Calculated properties

alpha-hafnium metal (+6.75% shear strain between [1-100] and [11-20]) was studied in DFT (PBEsol), where its average nearest-neighbour interatomic distance equals 3.068 Å, its min. Hf–1NN distance equals 3.068 Å and its d_max from Hf to its first coordination shell equals 3.252 Å.
Within DFT (PBEsol), Ni2Al3 in P-3m1 (on the lattice of Pt2Al3) is found to have an average nearest-neighbour interatomic distance of 2.537 Å and a mean distance between the nickel site and the 11 closest atoms of 2.660 Å.
Within DFT (PBEsol), rock-salt NbC in Fm-3m (+3% biaxial strain in the (001) plane, other dimensions held) is found to have an average nearest-neighbour interatomic distance of 2.225 Å, a min. Nb–1NN distance of 2.225 Å and a d_max from Nb to its first coordination shell of 2.292 Å.
Within DFT (LDA), a sheet of NbTeSe is found to have an average nearest-neighbour interatomic distance of 2.627 Å, a thickness d from the bottommost to the topmost atom of 3.462 Å, a lattice constant a of 3.498 Å and a mean distance between the tellurium site and the 3 closest atoms of 2.771 Å.
Within DFT (PBEsol), B1 strontium sulphide (+1.5% shear strain between [001] and [110]) is found to have an average nearest-neighbour interatomic distance of 2.984 Å, a min. Sr–1NN distance of 2.984 Å and a d_max from Sr to its first coordination shell of 2.984 Å.
Within DFT (PBE), a (110)-oriented SnCs2Br2I4 surface in Imm2, orthorhombic (20.6 Å film) is found to have an average nearest-neighbour interatomic distance of 3.068 Å, an extent of the slab's atomic coordinates along the surface normal of 17.19 Å and a minimum distance between any two atoms of 2.659 Å.
ordered In0.5Al0.5Sb in P-4m2, tetragonal (on the lattice of GaAlSb2) was studied in DFT (PBEsol), where its average nearest-neighbour interatomic distance equals 2.631 Å and its mean distance between the indium site and the 4 closest atoms equals 2.721 Å.
Within DFT (PBEsol), antifluorite dilithium telluride (+2.4% uniaxial strain along [111], other dimensions held) is found to have an average nearest-neighbour interatomic distance of 2.805 Å, a min. Te–1NN distance of 2.805 Å and a d_max from Te to its first coordination shell of 2.844 Å.
Within DFT (PBEsol), Cu3Ni in Pm-3m, cubic (on the lattice of PtCu3) is found to have an average nearest-neighbour interatomic distance of 2.588 Å and a mean distance between the nickel site and the 12 closest atoms of 2.588 Å.
Within DFT (PBEsol), hcp osmium (+1.6% biaxial strain in the (0001) plane, other dimensions held) is found to have an average nearest-neighbour interatomic distance of 2.684 Å, a min. Os–1NN distance of 2.684 Å and a d_max from Os to its first coordination shell of 2.772 Å.
Within DFT (PBEsol), a (110)-oriented NiPtCoMn surface in Pmm2, orthorhombic (8.5 Å film) is found to have an average nearest-neighbour interatomic distance of 2.463 Å, an extent of the slab's atomic coordinates along the surface normal of 6.678 Å and a minimum distance between any two atoms of 2.424 Å.
Within DFT (PBEsol), NbTi3N4 in P4/mmm (on the lattice of HfTi3N4) is found to have an average nearest-neighbour interatomic distance of 2.116 Å and a mean distance between the niobium site and the 6 closest atoms of 2.164 Å.
ordered Sc0.5In0.5N in P-4m2, tetragonal (+1% biaxial strain in the (001) plane, other dimensions held) was studied in DFT (PBEsol), where its average nearest-neighbour interatomic distance equals 2.121 Å, its min. N–1NN distance equals 2.102 Å and its d_max from N to its first coordination shell equals 2.177 Å.
Within DFT (PBEsol), wurtzite carborundum (+4.5% biaxial strain in the (10-10) plane, other dimensions held) is found to have an average nearest-neighbour interatomic distance of 1.912 Å, a min. Si–1NN distance of 1.912 Å and a d_max from Si to its first coordination shell of 1.976 Å.
Within r2SCAN+D3(BJ), a sheet of TiHf2S3Se3 in Cm, monoclinic (1 layer) is found to have an average nearest-neighbour interatomic distance of 2.525 Å, a thickness d from the bottommost to the topmost atom of 3.081 Å, a lattice constant a of 3.626 Å and a unit cell dimension b of 18.84 Å.
A (11-20) film of LuScSbBi (about 9 Å thick, with As for the outermost Bi) was studied in DFT (PBE), where its average nearest-neighbour interatomic distance equals 2.818 Å, its thickness d from the bottommost to the topmost atom equals 6.849 Å and its d_NN between a substituted site and the rest of the film equals 2.706 Å.
Within DFT (PBEsol), GaBP2 in P-4m2 (+3% biaxial strain in the (001) plane, other dimensions held) is found to have an average nearest-neighbour interatomic distance of 2.148 Å, a min. B–1NN distance of 2.089 Å and a d_max from B to its first coordination shell of 2.089 Å.
Within DFT (PBEsol), Ag2O3 (disilver trioxide) in Fdd2, orthorhombic (-1.5% uniaxial strain along [001], other dimensions held) is found to have an average nearest-neighbour interatomic distance of 1.976 Å, a min. Ag–1NN distance of 1.955 Å and a d_max from Ag to its first coordination shell of 2.032 Å.
A sheet of TaS2 (tantalum(IV) sulfide) (+1.5% biaxial strain in its plane) was studied in DFT (PBEsol), where its average nearest-neighbour interatomic distance equals 2.472 Å, its thickness d from the bottommost to the topmost atom equals 3.085 Å, its min. S–1NN distance equals 2.472 Å and its d_max from S to its first coordination shell equals 2.472 Å.
Al2BAs3 in P3m1, trigonal (+1.2% shear strain between [1-100] and [0001]) was studied in DFT (PBEsol), where its average nearest-neighbour interatomic distance equals 2.266 Å, its min. Al–1NN distance equals 2.388 Å and its d_max from Al to its first coordination shell equals 2.467 Å.
HfSiC2 in P3m1, trigonal (on the lattice of TiSiC2) was studied in DFT (r2SCAN), where its average nearest-neighbour interatomic distance equals 1.880 Å and its mean distance between the hafnium site and the 4 closest atoms equals 2.046 Å.
a (10-10)-oriented Co2Mg surface in P6_3/mmc, hexagonal (4.1 Å film) was studied in DFT (PBEsol), where its average nearest-neighbour interatomic distance equals 2.411 Å, its extent of the slab's atomic coordinates along the surface normal equals 2.854 Å and its minimum distance between any two atoms equals 2.207 Å.
a (010)-oriented MgCaF4 surface in Cmmm, orthorhombic (10.7 Å film) was studied in DFT (PBE), where its average nearest-neighbour interatomic distance equals 2.073 Å, its extent of the slab's atomic coordinates along the surface normal equals 9.660 Å and its minimum distance between any two atoms equals 1.961 Å.
a (110)-oriented Ni4Mo surface in I4/m, tetragonal (8.1 Å film) was studied in DFT (PBE), where its average nearest-neighbour interatomic distance equals 2.472 Å, its extent of the slab's atomic coordinates along the surface normal equals 7.046 Å and its minimum distance between any two atoms equals 2.456 Å.
a (001)-oriented CuNi surface in C2/m, monoclinic (12.6 Å film) was studied in DFT (LDA), where its average nearest-neighbour interatomic distance equals 2.406 Å, its extent of the slab's atomic coordinates along the surface normal equals 11.39 Å and its minimum distance between any two atoms equals 2.385 Å.
MoNbTaC2 in R3m, rhombohedral (on the lattice of ZrNbMoC2) was studied in DFT (PBEsol), where its average nearest-neighbour interatomic distance equals 2.178 Å and its mean distance between the tantalum site and the 3 closest atoms equals 2.186 Å.
Within DFT (PBEsol), a (001)-oriented rock-salt silver(I) chloride surface in Fm-3m, cubic (8.2 Å film) is found to have an average nearest-neighbour interatomic distance of 2.696 Å, an extent of the slab's atomic coordinates along the surface normal of 5.576 Å and a minimum distance between any two atoms of 2.665 Å.
NaMgAs in P4/nmm (+2% biaxial strain in the (001) plane, other dimensions held) was studied in DFT (PBEsol), where its average nearest-neighbour interatomic distance equals 2.796 Å, its min. Na–1NN distance equals 2.983 Å and its d_max from Na to its first coordination shell equals 3.682 Å.
CeS in Fm-3m (on the lattice of LaS) was studied in DFT (PBE), where its average nearest-neighbour interatomic distance equals 2.941 Å and its mean distance between the cerium site and the 6 closest atoms equals 2.941 Å.
a (0001)-oriented rhombohedral indium sesquioxide surface (7.2 Å film) was studied in DFT (PBEsol), where its average nearest-neighbour interatomic distance equals 2.068 Å, its extent of the slab's atomic coordinates along the surface normal equals 4.911 Å and its minimum distance between any two atoms equals 1.993 Å.
Within DFT (PBEsol), AlB2-type scandium diboride (+1.6% biaxial strain in the (10-10) plane, other dimensions held) is found to have an average nearest-neighbour interatomic distance of 2.045 Å, a min. B–1NN distance of 1.804 Å and a d_max from B to its first coordination shell of 1.827 Å.
Within DFT (PBEsol), Cu2AlTi in P4mm, tetragonal (on the lattice of TiCoCu2) is found to have an average nearest-neighbour interatomic distance of 2.459 Å and a mean distance between the aluminum site and the 10 closest atoms of 2.561 Å.